{"formula": "cubic AlHfNi₄", "sg": "F4̄3m", "xc": "r²SCAN", "nearest-neighbour Ni–Ni distance [Å]": 2.36, "Hf–Ni nearest-neighbor distance [Å]": 2.78, "Ni–Al nearest-neighbor distance [Å]": 2.78}
{"formula": "Ho4OsBr4", "sg": "C2/c", "xc": "r²SCAN+rVV10", "Ho–Os nearest-neighbor distance [Å]": 2.86, "Ho–Br nearest-neighbor distance [Å]": 2.92}
{"formula": "CaSc2Te4", "sg": "Imma", "xc": "r²SCAN+rVV10", "Sc–Te nearest-neighbor distance [Å]": 2.88, "Ca–Te nearest-neighbor distance [Å]": 3.06}
{"formula": "monoclinic Fe₅O₁₂Si₃", "sg": "Cc", "xc": "r²SCAN+U", "Si–O nearest-neighbor distance [Å]": 1.64, "Fe–O nearest-neighbor distance [Å]": 1.99}